- hexagonal Sm(0001) on a monoclinic TaSb₂(101̄) substrate: r²SCAN+rVV10 work of separation 2.34 J/m², shortest distance across 3.05 Å, contact potential -1.54 eV
- hexagonal Ti₂GaC(0001) on a hexagonal Tb(0001) substrate: r²SCAN+rVV10 work of separation 3.21 J/m², shortest distance across 2.84 Å, contact potential 1.36 eV
- rhombohedral PtCoO₂(0001) on a cubic LaRu₂(111) substrate: r²SCAN+rVV10 work of separation 4.38 J/m², shortest distance across 2.58 Å, contact potential 2.83 eV
- Fm-3m LaP(100) on P4/nmm LaCuOS(001): r²SCAN+rVV10 work of separation 1.64 J/m², shortest distance across 2.23 Å, interface dipole -1.15 eV
- rutile-structured TiO₂(101) covered by Ir(001): r²SCAN+rVV10 (remark: this method failed a lab check: a work of adhesion's change between two substrates) work of separation 2.13 J/m², work of adhesion (at most twice the metal's surface energy) 2.13 J/m², contact angle 114 degrees
- monoclinic Cu₆Sn₅(001) on a tetragonal NbAs(103) substrate: r²SCAN+rVV10 work of separation 1.68 J/m², shortest distance across 2.36 Å, contact potential -0.47 eV
- cubic ScPt(110) on a cubic Au(110) substrate: r²SCAN+rVV10 work of separation 2.82 J/m², shortest distance across 2.65 Å, contact potential -1.33 eV
- R-3m LaCuO2(01-12) on R-3m NaHoS2(10-14): r²SCAN+rVV10 work of separation 1.02 J/m², shortest distance across 2.20 Å, interface dipole -0.82 eV
- rhombohedral Bi₂Te₂Se(0001) on an orthorhombic Sr₃P₄(010) substrate: r²SCAN+rVV10 work of separation 0.47 J/m², shortest distance across 3.16 Å
- orthorhombic Cr₃C(001) on a monoclinic MoTe₂(001) substrate: r²SCAN+rVV10 work of separation 1.97 J/m², shortest distance across 2.53 Å, contact potential -0.270 eV
- orthorhombic FeAs₂(010) on an orthorhombic Ca₂GeO₄(010) substrate: r²SCAN+rVV10 work of separation 0.822 J/m², shortest distance across 2.21 Å, interface dipole 1.21 eV
- cubic NaCl(100) on a monoclinic Ba₂ZnO₃(001) substrate: r²SCAN+rVV10 work of separation 0.573 J/m², shortest distance across 2.32 Å, interface dipole 0.699 eV
- cubic Ag(110) on a tetragonal W₅Si₃(110) substrate: r²SCAN+rVV10 work of separation 2.67 J/m², shortest distance across 2.68 Å, contact potential -0.397 eV
- tetragonal AgInSe₂(110) on a cubic RbH(110) substrate: r²SCAN+rVV10 work of separation 1.01 J/m², shortest distance across 1.77 Å, interface dipole 3.28 eV
- orthorhombic PtSi(101) on a rhombohedral Sb₂Te₃(0001) substrate: r²SCAN+rVV10 (remark: this method failed a lab check: work of separation) work of separation 0.80 J/m²
- cubic Ca(110) on an orthorhombic Bi₂SiO₅(110) substrate: r²SCAN+rVV10 (remark: this method failed a lab check: work of separation) work of separation 3.61 J/m²
- cubic DyNiSb(110) on a trigonal ZrS₂(0001) substrate: r²SCAN+rVV10 work of separation 1.08 J/m², shortest distance across 2.25 Å, interface dipole -1.73 eV
- orthorhombic TiSi(001) on a tetragonal Bi₂O₂Se(112) substrate: r²SCAN+rVV10 (remark: this method failed a lab check: work of separation) work of separation 1.60 J/m²
- Im-3m Ta(110) on Pnma Zr3N4(101): r²SCAN+rVV10 (remark: this method failed a lab check: work of separation) work of separation 2.87 J/m²
- Mg₂SiO₄(100) covered by Re(0001): r²SCAN+rVV10 (remark: this method failed a lab check: a work of adhesion's change between two substrates) work of separation 1.14 J/m², work of adhesion (at most twice the metal's surface energy) 1.14 J/m², contact angle 130 degrees
- orthorhombic YGe₃(010) on an orthorhombic Cr₃C(010) substrate: r²SCAN+rVV10 work of separation 4.67 J/m², shortest distance across 2.35 Å, contact potential 0.167 eV
- orthorhombic NiGe(001) on a cubic Cu(100) substrate: r²SCAN+rVV10 work of separation 2.70 J/m², shortest distance across 2.30 Å, contact potential -0.221 eV
- TiSi₂(001) [Fddd] on a hexagonal Ru(101̄1) substrate, fit 4: r²SCAN+rVV10 work of separation 5.51 J/m², shortest distance across 2.34 Å, contact potential -1.11 eV
- P-4m2 CdZnTe2(100) [zincblende (110)] on P42/mnm MgSb2O6(100): r²SCAN+rVV10 work of separation 0.78 J/m², shortest distance across 1.94 Å, interface dipole -1.20 eV